Computed values

| Compound | Space group | Case | Functional | Remark | Result |
|---|---|---|---|---|---|
| Ba2PtGa5 | Cmcm | - | r2SCAN | - | electrons per atom (filled shells, Ba 5p) 5.9; band centre from the Fermi level (filled shells, Ba 5p) -13.38 eV; electrons per atom (filled shells, Pt 5d) 9.2; band centre from the Fermi level (filled shells, Pt 5d) -2.85 eV; electrons per atom (filled shells, Ga 4s) 1.3; band centre from the Fermi level (filled shells, Ga 4s) -5.96 eV |
| K6NpO6 | R-3, no. 148 | - | r2SCAN | - | electron effective mass 7.20 electron masses |
| PbZrS3 | Pnma | - | r2SCAN | - | rms displacement along one axis at 298 K (Pb) 0.157 Å; rms displacement along one axis at 298 K (Zr) 0.109 Å; rms displacement along one axis at 298 K (S) 0.111 Å |
| PbAs | C2/m | - | SCAN | - | density of states within about 0.4 eV of the Fermi level 0.192 states/eV per atom |
| lithium borocarbide (LiBC) | R3m, no. 160 | - | r2SCAN | - | volume 8.0 Å³ per atom |
| Cu2SSe3SnZn | Cm, no. 8 | - | r2SCAN | - | electrons per atom (filled shells, Cu 3d) 9.8; band centre from the Fermi level (filled shells, Cu 3d) -2.00 eV; electrons per atom (filled shells, Zn 3d) 10; band centre from the Fermi level (filled shells, Zn 3d) -7.50 eV; electrons per atom (filled shells, Sn 5s) 1.3; band centre from the Fermi level (filled shells, Sn 5s) -8.80 eV |
| Fe5Mn | Amm2, no. 38 | (102) slab, MnFe termination above Fe | r2SCAN | - | work function 3.95 eV |
| LaV2 | P6/mmm, no. 191 | - | PBEsol+DMFT | not the ground state | largest lasting moment of a d shell in the paramagnet 0.722 μB; largest instantaneous moment of a d shell 2.157 μB; mass enhancement of the quasiparticles 1.568 |
| CuInLu | P-62m, no. 189 | - | r2SCAN | - | resistivity at 300 K (a) 38 μΩ cm; resistivity at 300 K (c) 12 μΩ cm |
| Mg2Pd2Zn | Immm, no. 71 | - | r2SCAN | - | nearest neighbours (Pd–Zn) 2.50 Å; nearest neighbours (Mg–Pd) 2.72 Å |
| Se4Sn2Zn | C2, no. 5 | - | r²SCAN and r²SCAN+rVV10 | - | electronic permittivity 12.1; ionic permittivity 7.30; refractive index 3.48; birefringence 1.647; reflectance below the gap 0.306; electronic polarisability 37.5 Å³ per formula unit |
| FeMg4O5 | P-1, no. 2 | - | r²SCAN+U | - | rms displacement at 298 K (O, a) 0.065 Å; rms displacement at 298 K (O, b) 0.064 Å; rms displacement at 298 K (O, c) 0.066 Å |
| B2 CoAl | Pm-3m | Ni substituting for Co, 1 in 16 | LDA | - | density of states within about 0.4 eV of the Fermi level 0.538 states/eV per atom |
| K2LiGaF6 | Fm-3m | Li vacancy, in the growth that favours it most | r²SCAN with HSE06 band edges | further charges may be stable | formation energy with Fermi level in mid gap -0.99 eV |
| non-crystalline Ta0.74Zr0.26Ox | - | - | r²SCAN+rVV10 | a learned potential made the glass; this method failed its lab check; its conductivities tend to be low | Allen-Feldman thermal conductivity at 300 K 0.766 W/(m K); thermal diffusivity at 300 K 0.330 mm²/s |
| RbLi2(BH4)3 | P6222 | holes | r²SCAN + SOC | - | highest power factor over relaxation time (300 K) 4.8 ×10¹⁰ W/(m K² s); highest power factor over relaxation time (600 K) 10 ×10¹⁰ W/(m K² s); highest power factor over relaxation time (900 K) 14 ×10¹⁰ W/(m K² s) |
| Lu4N3Sn | P63/mmc, no. 194 | - | r2SCAN | - | magnetic moment 0.00 μB per atom |
| AlO9V3 | C2/c, no. 15 | - | r2SCAN | - | elastic constant (C11) 85.6 GPa; elastic constant (C12) 37.2 GPa; elastic constant (C13) 16.5 GPa; elastic constant (C22) 110 GPa; elastic constant (C23) 35.6 GPa; elastic constant (C33) 83.5 GPa |
| IrNiTiZn | I-4m2, no. 119 | - | PBEsol + SOC | - | plasma energy (a) 2.4 eV; plasma energy (c) 7.1 eV |
| ZrNi2ZnAl4 | I4/mmm | - | r2SCAN | - | absorption of a small sphere in water (400 to 700 nm) 12 μm²/μm³; absorption of a small sphere in water (700 to 1350 nm) 7.2 μm²/μm³ |
| Cs2S7Sb4 | P21/c, no. 14 | - | r²SCAN+rVV10 shifted to the HSE06 gap | - | theoretical onset above band gap 0.22 eV; onset of direct absorption at 10 per μm 2.72 eV; direct absorption at 589 nm 0.00 per μm; efficiency of an ideal solar cell 0.5 μm thick by direct absorption 11.8 % |
| BIr2PdY | P4/mmm, no. 123 | - | r2SCAN | - | interband ε2 (0.5 eV) 21; interband ε2 (0.75 eV) 25; interband ε2 (1 eV) 31; interband ε2 (1.25 eV) 21; interband ε2 (1.5 eV) 19; interband ε2 (2 eV) 22 |
| Cu2Mn2O7 | Fdd2, no. 43 | - | r²SCAN+U | - | density 4.50 g/cm³ |
| Cl3FrH2 | C2/c, no. 15 | - | HSE06 | - | theoretical least direct gap 6.56 eV; theoretical band gap with spin-orbit coupling 6.55 eV; theoretical least direct gap with spin-orbit coupling 6.55 eV |